Computed values

BaRhPdSn2 in P4/nmm by r2SCAN -> plasma frequency along the a axis 4.4 eV, ħω_p,c 3.0 eV
C4H4Br4O4Pb3 in Pbcn by r²SCAN+rVV10 -> ΔE(VB1–VB2) 0.00 eV
Ba2Ag4SnBi3 in P-4m2 by r²SCAN+rVV10 -> DOS(EF) (with SOC) 0.29 per eV per atom
Na2CeTiS4 in P2/m by r2SCAN -> DOS-weighted average of E − EF over occupied S 3p states -3.46 eV
Ba3Rh2Sn4 in C2/m, 119Sn Mössbauer spectrum by r2SCAN -> average isomer shift relative to CaSnO3 or SnO2 2.02 mm/s
Ag3NbSe2S2 in Cmm2, (010) surface plane, half a layer of Ag termination above S, from the bulk band edges by HSE06 -> conduction band minimum below the vacuum level 2.92 eV
Hg2WO4 in C2/c by r²SCAN+rVV10 (remark: without LO-TO splitting) -> highest Γ-point phonon frequency 908 cm^-1
Cu3ScTe4 in P-43m by r²SCAN+rVV10 -> real part of the relative permittivity at 633 nm 4.0, imaginary part of the dielectric constant at a wavelength of 633 nm 1.5
Na2PtO3 in Fddd by r2SCAN -> cohesive energy per atom with spin-orbit coupling (SOC) 3.99 eV per atom
HoRhGe2 in Immm by r2SCAN -> ħω_p 3.28 eV, root-mean-square Fermi velocity 5.66 ×10⁵ m/s, electrical resistivity times electron MFP 26.8 ×10⁻¹⁶ Ω m², ωp,min 1.93 eV, largest principal plasma frequency 4.88 eV, resistivity–mean free path product along the best axis 12.6 ×10⁻¹⁶ Ω m²
Ba8Sr6Pt in R-3 by r2SCAN -> net magnetic moment μ 0.09 μB/atom
AgNb4O9(AsO4) in Cmcm by r2SCAN -> As 4p orbital occupancy per atom 1.2, occupied As 4p band center relative to the valence band maximum -5.69 eV, O 2p orbital occupancy per atom 4.8, occupied O 2p band center relative to the valence band maximum -2.77 eV
CaIrIn in P-62m by r2SCAN -> average volume of calcium atoms by Bader partitioning 13.3 Å3, average volume of iridium atoms by Bader partitioning 30.2 Å3, average volume of indium atoms by Bader partitioning 21.1 Å3
AgPt2F11 in I4/mcm by r2SCAN -> Vzz(Ag) 7.57 ×10²¹ V/m², (Vxx − Vyy)/Vzz at the Ag site 0.00
MgCdZn2Te4 in I-4, (110) surface plane by r2SCAN -> γ_surf 0.32 J/m²
NdV2O6(IO3) in Pbcm by r2SCAN -> O 2p orbital occupancy per atom 4.8, occupied O 2p band center relative to the valence band maximum -2.16 eV
Cr10MnCu in C2/m by PBEsol -> Poisson's ratio (Hill) 0.273, longitudinal wave velocity of the polycrystalline aggregate 6.888 km/s, polycrystalline shear wave velocity 3.849 km/s, Debye temperature from elastic wave velocities 571.0 K
Ta4V4FeCo3 in P422 by HSE06 -> DOS near EF (about ±0.4 eV) 0.697 states/eV per atom, energy of mixing ΔE_mix (reference states: TaVCo and TaVFe, both in space group P4/nbm) -0.384 meV atom⁻¹
orthorhombic Sc2Mo3O12, chlorine dopant on an oxygen site (Cl_O), on the 8d position, fractional coordinates 0.17, 0.36, 0.2 by r²SCAN with HSE06 band edges (remark: further charges may be stable) -> PL band width W(300 K) for hole capture by the 0 state 0.74 eV
CsIrO2 in R-3m by SevenNet-l3i5 (machine-learned potential) -> lowest zone-center optical phonon frequency (negative if imaginary) 59.76 cm^-1
ScAu2Ge in Cmcm by r2SCAN -> σ_abs/V for a small spherical nanoparticle in water at λ = 400–700 nm 12 μm²/μm³, σ_abs/V for a small spherical nanoparticle in water at λ = 700–1350 nm 4.2 μm²/μm³
Ag3SiS4 in I-42m by r2SCAN -> DOS at EF 0.91 per eV per atom
Ge(Se1−xSx)2 (x = 0.625) in I-42d, random mixed crystal by r²SCAN+rVV10 -> enthalpy of mixing 5.5 meV atom⁻¹, regular solution parameter Ω 0.035 eV per shared site, density 3.84 g/cm^3, volume expansion relative to Vegard's rule 0.5 %
Rb2Li2CaBr6 in C2/m by r²SCAN+rVV10 -> conduction-band effective mass 0.39 m0
MnAs2O6 in P-31m by HSE06 -> computed bandgap energy 3.65 eV
V3Co5 in Cmmm by r2SCAN -> imaginary part of the interband dielectric function at 3 eV 31, imaginary part of the interband dielectric function at 5 eV 8.7
C12H28Cd3N30O2 in C2 by r²SCAN+rVV10 -> volume 8.9 Å^3/atom
CsTlBa2V2O8 in P21 by r2SCAN -> largest eigenvalue of κ_lat (r2SCAN, phonon BTE, T = 300 K) 0.59 W/m-K
ZrMo2N4 in Pnnm by r2SCAN -> formation energy per atom -1.07 eV per atom
Fe2Ir3Zn in P4/mmm by r2SCAN -> L* 81, a* coordinate in CIELAB color space -3, b* (CIELAB color) 2, CIELAB chroma C* 3
MnP2S6 in C2 by r²SCAN+rVV10 -> m*_DOS,h 3.9 m0, VB effective density of states at 300 K 1.9e+20 cm⁻³, energy offset ΔE to the next same-spin valence band 0.01 eV
Hf4In in Immm by SCAN+rVV10 -> computed bandgap energy 0.00 eV